Calculated properties

Bi4Ga2In5 (P-1) | r2SCAN+rVV10 | shear modulus: 8.7 GPa | Young's modulus: 24.2 GPa | Poisson's ratio (μ): 0.38 | crystallographic density D_x: 8.25 g/cm^3 | K: 32.9 GPa | A_U: 0.94
GaLiSSe (I212121) | SevenNet-0 (machine-learned potential) | volume: 22.3 Å^3/atom
(10-11) IrBi6O12 surface (R-3), a half layer of BiO termination above a half layer of O, a half layer of O, a half layer of BiO and BiO | r²SCAN | occupied surface-state energy relative to the VBM: 0.19 eV | lowest empty surface level below the bottom of the conduction band: 0.20 eV | half the trace of the surface stress tensor (tensile positive): 1.2 N/m
Sc4SeS5 (C2/m) | HSE06 + spin-orbit coupling | thermopower of the undoped material at 600 K assuming DOS-proportional scattering: -606 μV K⁻¹ | thermopower of the undoped material at 900 K assuming DOS-proportional scattering: -517 μV K⁻¹
CsLuSSe (R3m) | MS-B86bl | electron band mass: 0.49 m_0
Ag5Au2Sn (Pbam) | r²SCAN | ρλ product along the least favorable axis: 14.3 ×10⁻¹⁶ Ω m²
Ni5V (C2/m) | r²SCAN | enthalpy of formation: -0.13 eV/atom
bilayer TaRhTe4 | r2SCAN+rVV10 (remark: this method failed a lab check: work of separation) | work of adhesion (W_ad): 0.358 J m⁻²
Al3Au2Y3 (P31m), Ni_Au, sublattice concentration 1/6 | GGA-PBEsol | substitution energy: 0.79 eV
SnInAg2 (Amm2) | r²SCAN | calculated E_g^SOC: 0.00 eV
NaCl-type scandium monocarbide | r²SCAN | bulk modulus K: 161 GPa
CdNiC2O6 (R-3), +2% biaxial strain in the (0001) plane, other dimensions held | r²SCAN | softest optical mode frequency at q = 0 (negative if unstable): 133.6 cm^-1
Pt4Rh4Ru (I4/mmm) | r²SCAN | interband ε_2 at 3 eV: 15 | interband ε_2 at 5 eV: 4.4
GaIn3PSb3 (Pm) | PET-OMat-S (machine-learned potential) | softest optical mode frequency at q = 0 (negative if unstable): 11.18 cm^-1
ZrHf2YN4 (Imma) | r²SCAN | plasma energy: 6.15 eV | Fermi velocity v_F (rms): 8.30 ×10⁵ m/s | ρ_0 × λ: 11.4 ×10⁻¹⁶ Ω m² | smallest principal plasma frequency: 5.80 eV | Drude plasma energy (maximum over directions): 6.64 eV | ρλ along the most favorable axis: 10.1 ×10⁻¹⁶ Ω m²
Mn2Cu2Ca3Sb4 (P-3m1), V_Ca (q = 0) (9-fold site), 33 atoms/cell | GGA-PBEsol | average outward movement of the atoms coordinating the defect site: -0.042 Å | largest displacement of a host atom: 0.098 Å
ThLaBa2O6 (P21/c) | r²SCAN | volume: 18.4 Å^3/atom
ScInZr2O4 (Cmmm) | MACE-MPA-0 (machine-learned potential) (remark: without LO-TO splitting) | highest Γ-point phonon frequency: 500 cm^-1
plutonium(III) oxysulfide (P-3m1), uniaxially strained by +1.6% along [0001] | optPBE-vdW | total magnetic moment per atom: 2.00 μB/atom
CuTaSi (Pnma) | r²SCAN | average net Bader charge per Ta atom: 1.10 e | average net Bader charge per Cu atom: -0.44 e | average net Bader charge per Si atom: -0.66 e
caesium hexafluorouranate(V) (R-3) | optPBE-vdW | elastic stiffness constant C44: 3.11 GPa | maximum local spin moment: 1.070 μ_B | Poisson's ratio (Hill): 0.300 | longitudinal wave velocity of the polycrystalline aggregate: 2.290 km s⁻¹ | transverse acoustic velocity v_T in polycrystalline form: 1.224 km s⁻¹ | θ_D^el: 151.4 K
NiPS3 (C2/m), at 300 K | r2SCAN+rVV10 | lattice contribution to the thermal conductivity along a within one grain of size 100 nm: 7.9 W m⁻¹ K⁻¹ | b-axis κ_ph within one 100 nm crystallite: 7.5 W m⁻¹ K⁻¹ | lattice thermal conductivity along the c axis within a single 100 nm grain: 1.6 W m⁻¹ K⁻¹
gallium orthotantalate (Cmmm) | PET-OMat-S (machine-learned potential) (remark: without LO-TO splitting) | highest Γ-point phonon frequency: 794 cm^-1
ditungsten trinitride (Cm) | r²SCAN | W 5d electron count per atom (filled states): 3.8 | occupied W 5d band center relative to the Fermi level: -4.98 eV | N 2p electron count per atom (filled states): 4.0 | occupied N 2p band center relative to the Fermi level: -5.15 eV